Ba$_{2}$AlNbO$_{6}$ (R$\bar{3}$m), (01$\bar{1}$8) surface / r²SCAN (remark: may be polar) / surface formation energy 2.00 J/m²